Computed values

Formula; Symmetry; Theory; Remark; Conventional cell volume (18 atoms) [Å³]
TiNi; P31m, no. 157; EAM (force field); doubtful; 254.7